Calculated properties

## Ni3TiSb2(PO4)6 (R3)
r²SCAN+U results
effective DOS Nv (T = 300 K): 1e+21 cm⁻³
spacing between the uppermost valence band and the next one of like spin: 0.00 eV
absolute VBM↑–VBM↓ separation: 0.03 eV

## CsCeSeS (No. 187)
r²SCAN+rVV10 results
effective DOS Nv (T = 300 K): 2.5e+21 cm⁻³
spacing between the uppermost valence band and the next one of like spin: 0.00 eV
absolute VBM↑–VBM↓ separation: 1.77 eV

## strontium calcium copper fluoride SrCaCuF₆ (No. 163)
r²SCAN results
effective DOS Nv (T = 300 K): 1.4e+21 cm⁻³
spacing between the uppermost valence band and the next one of like spin: 0.00 eV
absolute VBM↑–VBM↓ separation: 0.71 eV

## NaCd2CrF8 (Cmmm)
r²SCAN+U results
effective DOS Nv (T = 300 K): 1.7e+21 cm⁻³
spacing between the uppermost valence band and the next one of like spin: 0.00 eV
absolute VBM↑–VBM↓ separation: 1.39 eV

## Sr10CoFe4Mo5O30 (P1)
r²SCAN+U results
effective DOS Nv (T = 300 K): 3.1e+20 cm⁻³
spacing between the uppermost valence band and the next one of like spin: 0.01 eV
absolute VBM↑–VBM↓ separation: 1.09 eV

## (NH₄)₂RuCl₆ (No. 225)
r²SCAN+rVV10 results
effective DOS Nv (T = 300 K): 5.3e+20 cm⁻³
spacing between the uppermost valence band and the next one of like spin: 1.06 eV
absolute VBM↑–VBM↓ separation: 0.54 eV

## RbPu₂SbS₈ (No. 8)
r²SCAN+rVV10 results
effective DOS Nv (T = 300 K): 4.6e+19 cm⁻³
spacing between the uppermost valence band and the next one of like spin: 0.16 eV
absolute VBM↑–VBM↓ separation: 0.42 eV

## Rb3Tl3CrBr8 (C2/m)
r²SCAN+U+rVV10 results
effective DOS Nv (T = 300 K): 3.1e+20 cm⁻³
spacing between the uppermost valence band and the next one of like spin: 0.71 eV
absolute VBM↑–VBM↓ separation: 1.01 eV

## barium nickel fluoride BaNi₂F₈ (No. 5)
r²SCAN+U results
effective DOS Nv (T = 300 K): 7.8e+19 cm⁻³
spacing between the uppermost valence band and the next one of like spin: 0.65 eV
absolute VBM↑–VBM↓ separation: 0.60 eV

## C₁₄H₁₆CuN₆S₂ (No. 36)
r²SCAN+rVV10 results
effective DOS Nv (T = 300 K): 6.7e+19 cm⁻³
spacing between the uppermost valence band and the next one of like spin: 0.07 eV
absolute VBM↑–VBM↓ separation: 0.07 eV

## K₂Cu(SeO₄)₂ (No. 2)
r²SCAN results
effective DOS Nv (T = 300 K): 6.2e+20 cm⁻³
spacing between the uppermost valence band and the next one of like spin: 0.73 eV
absolute VBM↑–VBM↓ separation: 0.58 eV

## cerium vanadium sulfide Ce₈VS₁₇ (No. 12)
r²SCAN results
effective DOS Nv (T = 300 K): 2.8e+20 cm⁻³
spacing between the uppermost valence band and the next one of like spin: 0.00 eV
absolute VBM↑–VBM↓ separation: 0.32 eV